First-principles data

- nickel metavanadate (NiV$_{2}$O$_{6}$) in C2/c, (310) facet: r²SCAN+U surface energy 0.55 J/m2
- LuInO3 in R-3, temperature: 300: r²SCAN maximum directional lattice thermal conductivity at 300 K from the Boltzmann transport equation with r2SCAN 11.78 W/(m·K), isotopically pure average lattice thermal conductivity at 300 K (r2SCAN, BTE) 11.61 W/(m·K), 4-phonon to total scattering rate ratio for heat-carrying modes (phonon BTE, r2SCAN, 300 K) 3.9 %, cutoff MFP giving half of the total lattice thermal conductivity at 300 K by the BTE with the r2SCAN meta-GGA 142.4 nm, r2SCAN-BTE κ$_{l}$ ∥ a at 300 K 11.78 W/(m·K), lattice contribution to the thermal conductivity along b at 300 K (Boltzmann transport, r2SCAN meta-GGA) 11.78 W/(m·K)
- Sr3MgIn in Cmcm: r²SCAN calculated band gap E$_{g}$ 0.00 eV
- AgGe$_{2}$SbTe$_{4}$ in Fmm2: r²SCAN+rVV10 PDOS(E$_{F}$) of tellurium 5p orbitals per eV per atom of Te 0.009
- Zr$_{2}$Mn$_{2}$Si$_{2}$C in C2/m: r²SCAN density of electronic states at ε$_{F}$ 0.44 per eV per atom
- AgPaVS4 in Imma: r²SCAN electric field gradient V$_{zz}$ at Ag -8.52 ×10²¹ V/m², (V$_{xx}$ − V$_{yy}$)/V$_{zz}$ at the Ag site 0.02, electric field gradient V$_{zz}$ at V -1.47 ×10²¹ V/m², (V$_{xx}$ − V$_{yy}$)/V$_{zz}$ at the V site 0.98, magnitude of the V quadrupole coupling constant 1.85 MHz, highest nuclear quadrupole resonance frequency of vanadium 0.356 MHz
- La4Co3Ru in R-3m, double counting: fixed, bands: r2scan, kelvin: 600: r²SCAN+DMFT at 600 K with a fixed double counting smaller of the magnetic-ion shares of the valence and conduction band edge states in DMFT, taken as 0 when no gap exists or a wide band sets it 0.00 %
- K$_{2}$LiBO$_{3}$ in C2: r²SCAN enthalpy of formation -2.23 eV atom⁻¹
- ordered PtSe$_{0.25}$S$_{0.75}$ in P$\bar{4}$m2, electrons: HSE06 with spin–orbit coupling S (900 K, doping 1e+18 cm⁻³) -696 μV K⁻¹, S (900 K, doping 1e+19 cm⁻³) -499 μV K⁻¹, S (900 K, doping 1e+20 cm⁻³) -303 μV K⁻¹, S (900 K, doping 1e+21 cm⁻³) -124 μV K⁻¹
- 1L-SnS$_{2}$/1L-GaS: r²SCAN+rVV10 with HSE06 band edges E$_{c}$(SnS$_{2}$) - E$_{c}$(GaS) -1.41 eV
- Ca2Ni2Sn3 in C2/m: r²SCAN ρλ product along the least favorable axis 21.9 ×10⁻¹⁶ Ω m²
- Al2 Au4 La1 Mg1 in R-3m, rhombohedral: r²SCAN ⟨q$_{Bader}$⟩(La) 1.68 e, ⟨q$_{Bader}$⟩(Mg) 1.63 e, ⟨q$_{Bader}$⟩(Au) -1.59 e, ⟨q$_{Bader}$⟩(Al) 1.53 e
- Mn2FeAl in Pmmm: r²SCAN (remark: metallic, and in good metals electrons carry most of the heat) bulk modulus divided by modulus of rigidity 1.52, longitudinal wave speed c$_{L}$ 5.48 km s⁻¹, S-wave velocity V$_{S}$ 3.25 km s⁻¹, mean sound velocity v$_{m}$ 3.59 km s⁻¹, θ$_{D}$ 452 K, minimum lattice thermal conductivity 1.2 W/(m·K)
- Zr3Ag2Zn in P4/mmm: r²SCAN net spin moment 0.19 Bohr magnetons per atom
- ordered SiSe$_{1.5}$S$_{0.5}$ in Cm, $\mathrm{N_{S}}$ defect, optimal growth conditions for forming the defect: r²SCAN+rVV10 with HSE06 band edges (remark: further charges may be stable) formation energy with the Fermi level at midgap 2.28 eV
- ScZrCoIr in F$\bar{4}$3m: r²SCAN L* value 75, CIELAB a* (+ red, − green) -2, b* coordinate in CIELAB colour space 1, metric chroma C*$_{ab}$ 2
- C$_{3}$H$_{14}$F$_{5}$N in P$\bar{1}$: r²SCAN+rVV10 electric field gradient V$_{zz}$ at N -2.18 ×10²¹ V/m², (V$_{xx}$ − V$_{yy}$)/V$_{zz}$ at the N site 0.12, magnitude of the N quadrupole coupling constant 1.08 MHz, highest nuclear quadrupole resonance frequency of nitrogen 0.839 MHz
- In$_{2}$SnO$_{5}$ in Pnma: r²SCAN calculated direct band gap 1.72 eV, calculated E$_{g}$ (with SOC) 1.60 eV
- VW$_{2}$Cr in P4/mmm: r²SCAN C$_{abs}$/V of a small sphere in water (400–700 nm) 9.8 μm²/μm³, C$_{abs}$/V of a small sphere in water (700–1350 nm) 4.2 μm²/μm³
- Co8Ir in I4/mmm: r²SCAN d$_{NN}$(Co–Co) 2.46 Å, shortest Co–Ir bond length 2.55 Å
- Ti$_{5}$Ir$_{4}$Zn in P4/mmm, 193Ir Mössbauer spectrum: r²SCAN mean isomer shift δ with respect to metallic iridium 1.51 mm/s
- Sc$_{2}$TiAlN in P4/mmm: r²SCAN ⟨q$_{Bader}$⟩(Sc) 1.45 e, ⟨q$_{Bader}$⟩(Ti) 1.05 e, ⟨q$_{Bader}$⟩(Al) -1.89 e, ⟨q$_{Bader}$⟩(N) -2.05 e
- NaAgCuF$_{6}$ in P4$_{2}$nm: r²SCAN enthalpy of formation -1.86 eV atom⁻¹
- Ba$_{2}$Zn$_{2}$As$_{3}$ in C2/m: r²SCAN+rVV10 shifted to the HSE06 gap calculated absorption onset relative to the band gap 0.48 eV, threshold energy for direct absorption of 10 per micrometer 1.61 eV, α at 589 nm (direct transitions only) 15 per μm, ideal solar cell efficiency for a 0.5 μm thick absorber with direct absorption only 13.7 %
- monoclinic zirconium dioxide in P2$_{1}$/c, $\mathrm{Si_{Zr}}$-$\mathrm{Hf_{Zr}}$: PBE0 pair binding energy (($\mathrm{Hf_{Zr}}$–$\mathrm{Si_{Zr}}$)$^{+}$ formed from $\mathrm{Hf_{Zr}}^{0}$ + $\mathrm{Si_{Zr}}^{+}$, > 0 is attractive) -0.05 eV, pair binding energy (($\mathrm{Hf_{Zr}}$–$\mathrm{Si_{Zr}}$)$^{0}$ formed from $\mathrm{Hf_{Zr}}^{0}$ + $\mathrm{Si_{Zr}}^{0}$, > 0 is attractive) 0.00 eV, pair binding energy (($\mathrm{Hf_{Zr}}$–$\mathrm{Si_{Zr}}$)$^{-}$ formed from $\mathrm{Hf_{Zr}}^{0}$ + $\mathrm{Si_{Zr}}^{-}$, > 0 is attractive) 0.02 eV
- Sb(0001)/TaN-terminated Ta$_{2}$N(10$\bar{1}$1) stack: r²SCAN+rVV10 interfacial cleavage energy 1.39 J/m2, work of adhesion (limited to the metal's work of cohesion) 0.60 J/m2, Young–Dupré contact angle 0 degrees, equilibrium interfacial distance d$_{0}$ 1.93 Å
- ordered Cs$_{0.5}$K$_{0.5}$C in Pnma, (010) facet, 11.7 Å thick layer: GGA-PBEsol (remark: doubtful: the cell isn't fully relaxed) surface IP 3.38 eV
- lanthanum oxyhydride (LaHO) in P4/nmm: r²SCAN mean La on-site force constant 186 N/m, mean O on-site force constant 113 N/m, mean H on-site force constant 46 N/m
- rhombohedral BTO in R3m, $\mathrm{N_{O}}$ defect: r²SCAN with HSE06 band edges ZPL (e⁻ capture at q = 0) 2.31 eV, reorganization energy for electron capture by the q = 0 defect 1.02 eV, average phonon energy for electron capture in charge state 0 57 meV, S (Huang–Rhys, lower bound) for e⁻ capture at q = 0 17.9, classical activation energy for non-radiative electron capture by a centre of charge 0 0.40 eV, peak photon energy emitted if electron capture by the 0 charge state is radiative 1.29 eV
- CaZnP in C2/m: RPA@r²SCAN enthalpy of formation -0.84 eV atom⁻¹
- Sr2AuGa in Amm2: r²SCAN shear elastic modulus 12.4 GPa, Young's modulus E 33.2 GPa, Poisson's ratio (μ) 0.34, mass density 6.04 g/cc, incompressibility K 34.5 GPa, universal anisotropy index A^U 1.2
- BiInSe in Pnma: HSE calculated band gap E$_{g}$ 1.02 eV